{"formula": "La2AuGa3", "sg": "Fmmm", "xc": "r2SCAN", "imaginary part of the interband dielectric function at 0.5 eV": 64, "imaginary part of the interband dielectric function at 0.75 eV": 36, "imaginary part of the interband dielectric function at 1 eV": 24, "imaginary part of the interband dielectric function at 1.25 eV": 25, "imaginary part of the interband dielectric function at 1.5 eV": 18, "imaginary part of the interband dielectric function at 2 eV": 13}
{"formula": "K2Cu3Se3 (potassium copper selenide)", "sg": "C2/m", "xc": "r2SCAN+rVV10", "E_form [eV/atom]": -0.69}
{"formula": "K2PbBr4", "sg": "C2/m", "xc": "G0W0+BSE", "Eb (lowest direct exciton) [eV]": 0.726, "lowest bright exciton energy [eV]": 3.771, "589 nm refractive index with excitonic contributions included": 1.990}
{"formula": "Ba-Ag-Al compound BaAg2Al2", "sg": "I4/mmm", "xc": "r2SCAN", "ε1 at 633 nm": -13, "imaginary part of the dielectric function at 633 nm": 18}
{"formula": "P63/mmc InSe(0001) on I4/mmm Dy2O2Te(102)", "xc": "r2SCAN+rVV10", "work of separation [J m-2]": 0.382, "minimum interfacial distance [Å]": 3.27, "dipole-induced potential shift at the interface [eV]": 0.468}
{"formula": "Sc4MgCu2Au", "sg": "R-3m", "xc": "r2SCAN", "ε1 at 633 nm": -1.5, "imaginary part of the dielectric function at 633 nm": 12}
{"formula": "W2Ru5Ir", "sg": "Amm2", "xc": "PBEsol", "frequency of the lowest Γ-point optical mode (negative values denote imaginary frequencies) [cm-1]": 105.6, "e-ph coupling constant": 0.454, "electronic mean free path at T = 300 K [nm]": 5.796}
{"formula": "K3(BF4)F2", "sg": "Cmc21", "xc": "r2SCAN", "b-axis electron effective mass [m₀]": 0.61, "conduction-band effective mass along c [m₀]": 0.62, "electron effective mass along a [m₀]": 0.64}
{"formula": "LaAgAl4Ge2 (lanthanum silver aluminum germanide)", "sg": "R-3m", "xc": "r2SCAN", "mean atomic volume [Å³/atom]": 20.9}
{"formula": "AgSc6S4 (silver scandium sulfide)", "sg": "Cmcm", "xc": "r2SCAN", "net magnetic moment μ [Bohr magnetons per atom]": 0.00}
{"formula": "Y3Sc2InN6 (yttrium scandium indium nitride)", "sg": "P2/m", "case": "neutral antisite scandium on the yttrium sublattice (Sc_Y) (site 2 of 2), 24-atom supercell", "xc": "evGW0@PBEsol", "computed widest band gap in the vicinity of the Fermi level [eV]": 1.333, "computed energy gap between occupied and unoccupied states [eV]": 1.333}
{"formula": "MgNi2O3", "sg": "Immm", "xc": "r2SCAN", "bulk modulus B0 [GPa]": 199}